Formula	Method	Mean density of states in a window of roughly ±0.4 eV centred on E_F [states/eV per atom]
CsCl-type BiTh	HSE06	0.753